DFT results

## Mo3N5Nb2 in P-6m2, S_N center (site 3 of 3), 1 in 20
r2SCAN+SOC results
density of electronic states g(E) within roughly 0.4 eV on either side of the Fermi level: 0.407 states/eV per atom

## BPt6SbSr2 in R-3m, Ga_B center, 1 in 4
BEEF-vdW results
density of electronic states g(E) within roughly 0.4 eV on either side of the Fermi level: 0.436 states/eV per atom

## Ti3Ag3S8 in R-3m
r2SCAN+SOC results
density of electronic states g(E) within roughly 0.4 eV on either side of the Fermi level: 0.315 states/eV per atom

## tetragonal rutile vanadium dioxide
WC results
density of electronic states g(E) within roughly 0.4 eV on either side of the Fermi level: 0.529 states/eV per atom
spin polarization around the Fermi energy: 84.52 %
largest single-site spin moment (m_max): 1.005 μB

## MoTe8TiW2 in P3m1
rev-vdW-DF2 results
density of electronic states g(E) within roughly 0.4 eV on either side of the Fermi level: 0.331 states/eV per atom

## GeIr2Pb in Pmc2_1
r2SCAN-L results
density of electronic states g(E) within roughly 0.4 eV on either side of the Fermi level: 0.497 states/eV per atom

## Ge3PdSr in Fmm2
SCAN+rVV10 results
density of electronic states g(E) within roughly 0.4 eV on either side of the Fermi level: 0.316 states/eV per atom

## Fe3Co2Ni5 in P3m1
N12 results
density of electronic states g(E) within roughly 0.4 eV on either side of the Fermi level: 1.367 states/eV per atom
spin polarization around the Fermi energy: -36.61 %
largest single-site spin moment (m_max): 2.349 μB

## Al8Hf3Nb in Cm, Ga_Al center (site 2 of 4), 1 in 24
HSE06 results
density of electronic states g(E) within roughly 0.4 eV on either side of the Fermi level: 0.321 states/eV per atom

## C4Mo3N2Ti3 in P4mm, on the lattice of Ti3Ta3C4N2
HISS results
density of electronic states g(E) within roughly 0.4 eV on either side of the Fermi level: 0.346 states/eV per atom

## Sn4S6SeTe in P3m1
vdW-DF-cx results
density of electronic states g(E) within roughly 0.4 eV on either side of the Fermi level: 0.171 states/eV per atom

## AlHfO6Sr2 in Fm-3m, V_Hf^{0} center, 40-atom cell
vdW-DF results
density of electronic states g(E) within roughly 0.4 eV on either side of the Fermi level: 0.826 states/eV per atom